Calculated properties

At the r²SCAN level, PrPdPb in P-62m shows a unit-cell volume of 220.0 Å³ and a number of formula units Z of 3.
At the HSEsol+SOC level, In2Al2SbAs3 in Cm shows a unit-cell volume of 421.7 Å³ and a number of formula units Z of 2.
According to r²SCAN, Sc8Ni2Ru in C2/m has a unit-cell volume of 432.3 Å³, a number of formula units Z of 2 and a volume per atom of 19.65 Å³.
At the vdW-DF3-opt1 level, Be2F3I in Cm shows a unit-cell volume (12 atoms) of 224.4 Å³.
According to r²SCAN, V4NiGaC2 in P-6m2 has a unit-cell volume (8 atoms) of 90.08 Å³.
At the r²SCAN+rVV10 level, V4SiAs4 in Pmmn shows a unit-cell volume of 264.4 Å³, a number of atoms in the cell of 18 and a volume per atom of 14.69 Å³.
According to HSE06, HAs3O6 in P21/c has a unit-cell volume of 639.2 Å³, a number of atoms in the cell of 40 and a volume per atom of 15.98 Å³.
According to PBEsol, manganese disulphide in Pnnm has a unit-cell volume (Z = 2) of 80.76 Å³.
According to r²SCAN, Mg4B6O12S in I-43m has a unit-cell volume (46 atoms) of 453.1 Å³.
According to r²SCAN+U, CsFeGaF6 in C2 has a unit-cell volume of 324.7 Å³ and a number of atoms in the cell of 18.
At the r²SCAN level, Hf6C5O in C2/m shows a unit-cell volume of 297.4 Å³ and a number of atoms in the cell of 24.
According to r²SCAN, orthorhombic LaScO3 in Pnma has a unit-cell volume (20 atoms) of 266.4 Å³ and a volume per atom of 13.32 Å³.
At the r²SCAN level, Fe3GaB in C2/m shows a unit-cell volume of 220.6 Å³ and a number of formula units Z of 4.
At the r²SCAN+rVV10 level, baghdadite (Ca3ZrSi2O9) shows a unit-cell volume of 774.6 Å³, a number of formula units Z of 4 and a volume per atom of 12.91 Å³.
According to r²SCAN, ZrCo8Zn3 in P3m1 has a unit-cell volume (12 atoms) of 151.0 Å³.
According to r²SCAN, Ag10Si3S11 in P-1 has a unit-cell volume (Z = 2) of 983.0 Å³.
According to MACE-MPA-0 (machine-learned potential), MgCoO2 in R-3m has a unit-cell volume (hexagonal axes) of 118.9 Å³, a number of formula units Z of 3 and a volume per atom of 9.908 Å³.
According to PBE, Ba3WS6 in Fm-3m has a unit-cell volume (Z = 4) of 1178 Å³ and a volume per atom of 29.45 Å³.
According to PBE, AuPdPtSn in F-43m has a unit-cell volume of 279.8 Å³ and a number of atoms in the cell of 16.
At the r²SCAN level, Bi2Sb4O8Se in P-1 shows a unit-cell volume (Z = 1) of 292.3 Å³.
According to r²SCAN, silicon ditelluride in Pna21 has a unit-cell volume of 410.5 Å³ and a number of atoms in the cell of 12.
At the HSE06 level, hcp strontium shows a unit-cell volume of 114.8 Å³ and a number of atoms in the cell of 2.
According to r²SCAN, BaPt2Ge2 in Cmcm has a unit-cell volume (Z = 4) of 463.0 Å³ and a volume per atom of 23.15 Å³.
At the MACE-MPA-0 (machine-learned potential) level, Pb2Hg3S4Se in Imm2 shows a unit-cell volume of 628.5 Å³, a number of atoms in the cell of 20 and a volume per atom of 31.42 Å³.
At the HSE06+D3 level, AlIn3Se10 in P1 shows a unit-cell volume of 393.1 Å³ and a number of formula units Z of 1.
According to BEEF-vdW, NbNi2Ga in Immm has a unit-cell volume (Z = 2) of 108.1 Å³.
According to PBEsol, FeMn2Si2 in Immm has a unit-cell volume (10 atoms) of 118.7 Å³.
At the PBEsol level, SrMgAu2Ge2 in P-3m1 shows a unit-cell volume of 124.0 Å³ and a number of formula units Z of 1.
According to PET-OMAD-S (machine-learned potential), NbTaSi4 in F222 has a unit-cell volume of 345.0 Å³ and a number of formula units Z of 4.
According to PBE, SrMgS2 in R-3m has a unit-cell volume (hexagonal axes, Z = 3) of 271.5 Å³.
According to r²SCAN, LaCu3O6 in P21/c has a unit-cell volume of 479.2 Å³ and a number of atoms in the cell of 40.
According to PET-OMAD-S (machine-learned potential), WMo3 in P4/mmm has a unit-cell volume of 61.69 Å³ and a number of formula units Z of 1.